First-principles data

1. CuAu-ordered GaP₀.₅As₀.₅ [P-4m2, no. 115], (001) in-plane biaxial strain of +1.5%: PBEsol bulk elastic modulus 72 GPa
2. pyrite-type SiP2 [Pa-3], neutral Si vacancy, 24-atom cell: PBEsol+D3(BJ) density of states within about 0.4 eV of the Fermi energy 0.314 states/eV per atom
3. monoclinic CoIrNa₂S₄ [P2/m, no. 10]: HSE06 calculated band gap Eg 1.55 eV
4. WMoC [R3m]: PBEsol ΔHf -0.09 eV atom⁻¹
5. tetragonal C₃TaTiW [I4mm, no. 107]: PET-OMat-S (machine-learned potential) wavenumber of the lowest-lying optical phonon at the Brillouin zone centre (negative if imaginary) 109.0 1/cm
6. NbSTe [R3m], sheet, 1 layer: PBE+D3(BJ) energy of cleavage 0.66 J m-2
7. orthorhombic BrNNb [Pmmn, no. 59]: r2SCAN+rVV10 mean atomic volume 19.3 Å3/atom
8. monoclinic F₃Ge [P2₁/m, no. 11]: PBE0 mean atomic volume 16.7 Å3/atom